Compound; Space group; Method; Remark; Result
trigonal Ti₇Sc₅Mg₆S₂₄; #164; r²SCAN; -; "unit cell volume (Z = 1) 860.6 Å³; volume per atom 20.49 Å³"
tetragonal Ga₄Cd₃PtSr₂; #115; GGA-PBEsol; -; unit cell volume (10 atoms) 220.5 Å³
cubic InMn; #221; LDA; not the ground state; "unit cell volume 31.25 Å³; number of atoms in the cell 2; volume per atom 15.63 Å³"
rhombohedral BiAg₃O₃; #161; optB86b-vdW; -; "unit cell volume (hexagonal axes) 701.8 Å³; number of formula units Z 6; volume per atom 16.71 Å³"